At the r2SCAN level, Pd4Zn2InSn (P4/mmm) shows an average QTAIM atomic volume of Pd of 17.7 Å^3, an average QTAIM atomic volume of Zn of 12.2 Å^3, an average QTAIM atomic volume of In of 15.4 Å^3 and an average QTAIM atomic volume of Sn of 16.2 Å^3.